DFT results

According to DFT (r2SCAN), Cs4ZrTe3Se (Pnma) has a magnetic moment per atom of 0.00 Bohr magnetons per atom. At the r²SCAN+U level, monoclinic Ge₃Mn₂O₈ (#12) shows a magnetic moment per atom of 0.00 Bohr magnetons per atom.